Ag2ZnGeTeS3 (Cm), (110) surface by r2SCAN meta-GGA → surface energy 0.37 J/m2
Mo1 S2 Se2 W1 (No. 164), at 600 kelvin by r2SCAN+rVV10 → cubic forces at classical thermal displacements percent of harmonic 17, four phonon percent of heat carrying phonons scattering 7, tunnelling percent of conductivity 0.00